DFT results

crystal  symmetry  case  measured  theory  remark  result
SiAs  -  neutral V$_{\mathrm{Si}}$ center (site 3 of 3) in a sheet, 36-atom cell  -  WC  -  ionization potential (IP) 5.10 eV
massicot (PbO)  -  -  -  r2SCAN  -  Fröhlich polaron binding energy E$_{p}$ (hole) 268 meV; electron Fröhlich polaron binding energy 58 meV
Ga2GeTe  I-42d  -  -  r2SCAN+rVV10  -  average volume per atom 26.1 A^3/atom
tetragonal Sc$_{5}$Ga$_{2}$Sn  I4/mcm, No. 140  -  -  r2SCAN  -  3d-projected electron count per Sc site in the occupied bands 1.8; DOS-weighted average of E − E$_{F}$ over occupied Sc 3d states -1.44 eV; 4s-projected electron count per Ga site in the occupied bands 1.2; DOS-weighted average of E − E$_{F}$ over occupied Ga 4s states -6.48 eV; 4p-projected electron count per Ga site in the occupied bands 2.8; DOS-weighted average of E − E$_{F}$ over occupied Ga 4p states -2.00 eV
tetragonal Pt$_{4}$Cu$_{3}$Ga  P4/mmm, No. 123  -  -  r2SCAN  -  real part ε$_{1}$ of the complex permittivity for 633 nm light -9.1; imaginary part of the dielectric function at 633 nm 22
monoclinic VO(OH)$_{2}$  C2/c, No. 15  -  refractive index 1.9 (duttonite, at 589 nm, mineral optical data)  r2SCAN+U+rVV10 shifted to the HSE06 gap  -  refractive index extrapolated to infinite wavelength 1.96; high-frequency relative permittivity 3.85; refractive index n (λ = 589 nm) 2.01; birefringence Δn at long wavelengths 0.388; birefringence Δn at 589 nm 0.420; Abbe number (ν$_{d}$) 30
alpha-AgVO3  C2/c  -  AgVO3 (orthorhombic): density 5200 kg/m³  r2SCAN  -  distance to the convex hull 5 meV atom⁻¹; cohesive energy E$_{c}$ 5.06 eV atom⁻¹; ρ 4.76 g cm⁻³
triclinic Yb$_{2}$CuGe$_{4}$O$_{12}$  P$\bar{1}$, No. 2  at 600 K  -  r2SCAN  -  κ$_{L}$ 2.3 W/mK; κ$_{lat}$ without phonon-isotope scattering 2.3 W/mK; lattice contribution to the thermal conductivity with 100 nm grains 1.9 W/mK; phonon thermal diffusivity D$_{ph}$ 0.77 mm²/s; isochoric heat capacity per unit volume 2.92 MJ/(m³ K); heat-capacity-weighted anharmonic phonon linewidth as a percentage of frequency 4.4
Bi2TeS2  R3m  holes  -  r2SCAN with spin–orbit coupling  The undoped crystal's own electrons and holes change the coefficient by 10 μV/K or more up to 10¹⁸ per cm³ at 300 K, up to 10¹⁹ at 600 K and up to 10²⁰ at 900 K, and the second set's often at heavier doping and lower temperature too. Those values, of which some even have their sign reversed, hang on the gap, and on giving electrons and holes the same relaxation time. r2SCAN usually makes a gap too narrow. HSE06 gives these bands a gap of 0.31 eV  absolute Seebeck coefficient S(T = 600 K) at doping level N = 1e+19 cm⁻³ 247 uV/K; absolute Seebeck coefficient S(T = 600 K) at doping level N = 1e+20 cm⁻³ 247 uV/K; absolute Seebeck coefficient S(T = 600 K) at doping level N = 1e+21 cm⁻³ 112 uV/K
CrV2O5  Cc  -  -  r2SCAN+U  -  average volume per atom 10.2 A^3/atom
monoclinic LaLu$_{3}$S$_{6}$  P2$_{1}$/m, No. 11  -  -  r2SCAN  -  5d-projected electron count per La site in the occupied bands 1.7; 4f-projected electron count per La site in the occupied bands 0.2; band center ε_4f − E$_{VBM}$ of occupied La states -1.77 eV; 5d-projected electron count per Lu site in the occupied bands 1.8; 4f-projected electron count per Lu site in the occupied bands 14; band center ε_4f − E$_{VBM}$ of occupied Lu states -4.17 eV
hexagonal ordered Mg$_{2}$IrGe$_{0.5}$Si$_{0.5}$  P$\bar{6}$m2, No. 187  -  -  r2SCAN  -  reflectance (λ = 450 nm) 50 %; reflectance (λ = 550 nm) 50 %; reflectance (λ = 633 nm) 50 %; reflectance (λ = 650 nm) 49 %
triclinic Y$_{2}$Co(SO$_{4}$)$_{2}$(TeO$_{3}$)$_{2}$  P$\bar{1}$, No. 2  Co–Y exchange defect, charge: 0  -  r2SCAN+U  -  formation energy of a close antisite pair 2.10 eV
PrAlO3  R-3c  -  static permittivity 25  r2SCAN  -  low-frequency dielectric constant 24.0
monoclinic ScZrAu$_{2}$  Pm, No. 6  -  -  r2SCAN  -  (ρλ)_max (worst transport axis) 39.2 ×10⁻¹⁶ Ω m²
monoclinic Gd$_{2}$SiO$_{5}$  C2/c, No. 15  -  -  r2SCAN  -  44 component of the elastic stiffness tensor in Voigt notation 55.0 GPa; 55 component of the elastic stiffness tensor in Voigt notation 71.6 GPa; 66 component of the elastic stiffness tensor in Voigt notation 43.9 GPa; 15 component of the elastic stiffness tensor in Voigt notation -9.6 GPa; 25 component of the elastic stiffness tensor in Voigt notation -2.1 GPa; 35 component of the elastic stiffness tensor in Voigt notation 24.1 GPa